Simulation summary

Calculations on BeHgS2 [Cm] (+1.5% biaxial strain in the (001) plane) with PBEsol yield a lowest optical phonon at the zone centre (negative if imaginary) of 26.31 cm⁻¹.